According to DFT-r2SCAN, KSmHP3O10 (space group P-1) has a mean Bader effective charge QB of K of 0.91 e, a mean Bader effective charge QB of Sm of 2.36 e, a mean Bader effective charge QB of H of 0.67 e, a mean Bader effective charge QB of P of 3.87 e and a mean Bader effective charge QB of O of -1.56 e.